First-principles data

Cu2ZnGeTe4 in I-42m, +1.5% uniaxial strain along [100], other dimensions held by PBEsol => wavenumber of the lowest-lying optical phonon at the Brillouin zone centre (negative if imaginary) 52.64 cm⁻¹
K2Ni3PdF12 in R-3m by r2SCAN+U => first-neighbor distance r(Pd–F) 1.92 Å, first-neighbor distance r(Ni–F) 1.96 Å, first-neighbor distance r(K–F) 2.77 Å
monoclinic B4Ni5Sc2 in C2/m, #12, (001) face, treated as non-magnetic by r²SCAN => WF 3.27 eV
ZrSiTe/MoSSe monolayer (Se side down) contact by r2SCAN+rVV10 => work of separation without relaxation 0.293 J/m^2, height of the monolayer above the substrate surface 3.587 Å, contact work function 4.911 eV, change in E_vac after adding the 2D layer 0.787 eV
orthorhombic ClLuO3Se in Pnma, #62 by r²SCAN => phonon contribution to the Helmholtz free energy (T = 50 K) 57 meV per atom, phonon contribution to the Helmholtz free energy (T = 100 K) 54 meV per atom, phonon contribution to the Helmholtz free energy (T = 200 K) 39 meV per atom, phonon contribution to the Helmholtz free energy (T = 298 K) 16 meV per atom, phonon contribution to the Helmholtz free energy (T = 600 K) -93 meV per atom, phonon contribution to the Helmholtz free energy (T = 1000 K) -293 meV per atom
InAlN2 in I-42d, Zr on Al's site by a hydrogen-like model (on r2SCAN+rVV10's band mass) (remark: a hydrogen-like estimate) => Zr donor ionization energy 0.03 eV, deepest defect transition level, from the nearer of the VBM and CBM 0.03 eV
monoclinic AuIn5Te8 in C2, #5, at T = 600 K by r2SCAN+rVV10 => κL ∥ a (within one 100 nm grain) 0.38 W m-1 K-1, lattice thermal conductivity along the b axis within a single 100 nm grain 0.33 W m-1 K-1, c-axis lattice thermal conductivity of a single 100 nm grain 0.38 W m-1 K-1
rhombohedral O6Pb3Sn in R3, #146 by HSE06 (remark: doubtful: it includes the strain energy of another functional's geometry) => ΔHf -1.19 eV/atom
Ta3NbC4 in Cmmm by r²SCAN => ε2^inter(3 eV) 6.4, ε2^inter(5 eV) 14
orthorhombic BrF2U in Cmcm, #63 by HSE06 => calculated smallest direct gap 3.29 eV
cubic antiperovskite BiNSr3, Ge-on-N substitution, 1-in-7 replacement by r²SCAN => energy of substitution 3.10 eV
HfZrO4 in Pc, Mg on Hf's site next to W on Hf's site, an ordered alloy by r²SCAN (remark: the host may rearrange around Mg_Hf–W_Hf(+2); the host may rearrange around Mg_Hf(0)) => binding energy for (Mg_Hf–W_Hf)^2+ formed from Mg_Hf^0 + W_Hf^2+ (> 0 is attractive) 0.40 eV
monoclinic AuHfRbTe3 in P21/m, #11 by r2SCAN+rVV10 => atomic volume 31.2 Å^3/atom
rhombohedral AgBaCdPd in R3m, #160 by TPSS => ΔHf -0.33 eV/atom
MgB3O3(OH)5·5H2O in P-1 by HSE06 => calculated VBM–CBM gap 7.10 eV
Pd5Ge in C2/m by r²SCAN => wavenumber of the lowest-lying optical phonon at the Brillouin zone centre (negative if imaginary) 67.10 cm⁻¹